{"compound": "ZrPtSn", "space_group": "F-43m", "method": "PET-OMAD-S (machine-learned potential)", "cell volume [Å³]": 254.1, "number of atoms in the cell": 12}
{"compound": "Na4GaVO4", "space_group": "R-3m", "method": "r2SCAN+U", "unit cell volume (hexagonal axes, 60 atoms) [Å³]": 825.0, "volume per atom [Å³]": 13.75}
{"compound": "HfZr2SnO8", "space_group": "P2", "method": "DFT (r2SCAN)", "volume of the unit cell [Å³]": 147.1, "number of atoms in the cell": 12, "volume per atom [Å³]": 12.26}
{"compound": "Y2Sc2ZrP3", "space_group": "P2_12_12_1", "method": "r2SCAN+rVV10", "volume of the conventional unit cell (32 atoms) [Å³]": 640.6}
{"compound": "Mg3HgO4", "space_group": "C2/m", "method": "DFT (PBEsol)", "unit cell volume [Å³]": 171.0, "number of formula units Z": 2}
{"compound": "Ti5ZnGa3", "space_group": "P6_3/mcm", "method": "DFT (r2SCAN)", "volume of the conventional unit cell [Å³]": 284.0, "number of atoms in the cell": 18}
{"compound": "VW2B2", "space_group": "P4/mbm", "method": "DFT-LDA", "unit cell volume (Z = 2) [Å³]": 105.5}
{"compound": "Ag2Ni", "space_group": "P-3m1", "method": "WC", "unit-cell volume [Å³]": 44.04, "number of atoms in the cell": 3}
{"compound": "CsRb3Pd2H4", "space_group": "Amm2", "method": "N12", "conventional cell volume (20 atoms) [Å³]": 494.8}
{"compound": "SnP", "space_group": "I4mm", "method": "DFT (r2SCAN)", "unit cell volume [Å³]": 89.68, "number of atoms in the cell": 4}
{"compound": "Mo2SSe3", "space_group": "P1", "method": "r2SCAN+rVV10", "unit-cell volume [Å³]": 250.2, "number of formula units Z": 2, "volume per atom [Å³]": 20.85}
{"compound": "LiLa2FeO6", "space_group": "R-3", "method": "r2SCAN+U", "unit cell volume (hexagonal axes, 30 atoms) [Å³]": 338.4}
{"compound": "ReO3-type ScF3", "method": "HISS", "unit cell volume (Z = 1) [Å³]": 65.47, "volume per atom [Å³]": 16.37}
{"compound": "Li2SrBi2", "space_group": "P4/nmm", "method": "r2SCAN+rVV10", "volume of the unit cell [Å³]": 266.0, "number of formula units Z": 2}
{"compound": "Sc2O3", "space_group": "R-3c", "method": "DFT (r2SCAN)", "unit cell volume (hexagonal axes, 30 atoms) [Å³]": 350.1, "volume per atom [Å³]": 11.67}
{"compound": "TiTa2W", "space_group": "P4/mmm", "method": "DFT (r2SCAN)", "volume of the unit cell (4 atoms) [Å³]": 68.48, "volume per atom [Å³]": 17.12}
{"compound": "La3RuSn", "space_group": "Fmmm", "method": "DFT (r2SCAN)", "unit cell volume [Å³]": 1134, "number of formula units Z": 8}
{"compound": "Ti2AgPdGa2", "space_group": "P-6m2", "method": "DFT (PBEsol)", "volume of the unit cell [Å³]": 91.97, "number of formula units Z": 1}
{"compound": "C16H10ZnN4O2", "space_group": "P-1", "method": "rVV10", "unit cell volume (33 atoms) [Å³]": 325.6}
{"compound": "Sr2CaGa2Ge2", "space_group": "Immm", "method": "DFT (r2SCAN)", "cell volume (14 atoms) [Å³]": 370.4}
{"compound": "spinel NiCr2O4", "space_group": "Fd-3m", "method": "revPBE+D3", "remark": "D3 may have made this false", "unit cell volume [Å³]": 574.0, "number of atoms in the cell": 56, "volume per atom [Å³]": 10.25}
{"compound": "Na3Si17", "space_group": "Fd-3m", "method": "hybrid DFT (HSE06)", "unit cell volume [Å³]": 3178, "number of atoms in the cell": 160, "volume per atom [Å³]": 19.86}
{"compound": "ZrTaPd2Si4", "space_group": "Pm", "method": "DFT (PBEsol)", "cell volume (Z = 1) [Å³]": 124.6}
{"compound": "SrYGa", "space_group": "I4/mmm", "method": "DFT (PBEsol)", "conventional cell volume (12 atoms) [Å³]": 368.5}